DFT results

* molybdenum carbide Mo2C (P-31m), Cu substituting for Mo, substitution level 1/18: DFT-r2SCAN length of lattice vector a 5.201 angstrom, unit cell dimension c 4.754 angstrom, average bond length at the dopant site (3 nearest neighbors) 2.095 angstrom, relative change in mean atomic volume -0.564 %
* terbium cobalt boride TbCo3B2 (P6/mmm), (11-20) facet, terminated by a half-occupied layer of Co, with TbCoB2 beneath: DFT-r2SCAN (remark: 4f moments left out) local moment on the cobalt atoms nearest the surface 1.38 μ_B